Simulation summary

[r²SCAN] HfZr2 in P6/mmm: volume of the conventional unit cell = 67.86 Å³, number of formula units Z = 1
[GGA-PBE] SnGe3SSe3 in R3m: cell volume V (hexagonal axes) = 576.9 Å³, number of atoms in the cell = 24